DFT results

crystal; space group; method; Ce(III) 5d level depth below EC (est.) [eV]
orthorhombic LaYO3; Pnma; r2SCAN+U, at the ground state's structure; 0.59
Ca₃GeSi₂O₉; P-1; PBEsol, at the ground state's structure; -0.05